DFT results

| crystal | symmetry | method | result |
|---|---|---|---|
| Sc-Cd compound ScCd2 | P6/mmm, no. 191 | HSE06 | cell volume V 65.94 Å³; number of formula units Z 1 |
| Ti6PdSb | P63/mmc | r2SCAN | unit-cell volume (Z = 2) 273.4 Å³ |
| hexagonal tungsten trioxide | P6/mmm, no. 191 | PBEsol | volume of the unit cell (Z = 3) 181.0 Å³ |
| Ga2In2PSb3 | Amm2, no. 38 | PBE | volume of the conventional unit cell 496.2 Å³; number of formula units Z 2 |
| Al4As2S3 | Pna21, no. 33 | r²SCAN+rVV10 | unit cell volume (Z = 4) 804.6 Å³ |
| Ca3Lu2Mo3O20Ta2 | C2/c, no. 15 | HSE06 | volume of the unit cell 1528 Å³; number of atoms in the cell 120; volume per atom 12.73 Å³ |
| Li5CrCl8 | Cmmm | r²SCAN+U | unit cell volume (Z = 2) 531.7 Å³; volume per atom 18.99 Å³ |
| GdO(NO3) | Aem2 | r2SCAN | volume of the unit cell (24 atoms) 308.4 Å³; volume per atom 12.85 Å³ |
| Hf-Pd-Ag-In compound HfPdAgIn | F-43m, no. 216 | PET-OMAD-S (machine-learned potential) | unit cell volume (16 atoms) 284.9 Å³ |
| L12 CoNi3 | Pm-3m, no. 221 | PET-OMat-S (machine-learned potential) | volume of the conventional unit cell (Z = 1) 43.15 Å³; volume per atom 10.79 Å³ |
| calcium technetium cobalt phosphide CaTc3Co3P4 | P-6m2, no. 187 | r2SCAN | volume of the conventional unit cell 142.8 Å³; number of atoms in the cell 11 |
| Mo-Al compound Mo2Al3 | I4/mmm, no. 139 | LAK | cell volume (10 atoms) 156.6 Å³ |
| BCTi2 | P-3m1, no. 164 | r2SCAN | volume of the conventional unit cell (Z = 2) 85.60 Å³ |
| Cs4Mo5O22P2 | C2221, no. 20 | r2SCAN | volume of the unit cell 2479 Å³; number of formula units Z 4 |
| Ru-Pb compound RuPb2 | P42/mnm, no. 136 | HSE06 | unit-cell volume 153.6 Å³; number of formula units Z 2; volume per atom 25.61 Å³ |
| lanthanum palladium platinum silicide La2Pd5PtSi | Cm, no. 8 | PBEsol | cell volume (18 atoms) 326.6 Å³ |